Hf₂RuCu intermetallic [No. 225] by r2SCAN+D3(BJ)+SOC → electronic density of states near the Fermi level (within about 0.2 eV) 0.640 states/eV per atom, Fermi velocity averaged over the Fermi surface 3.747 10⁵ m/s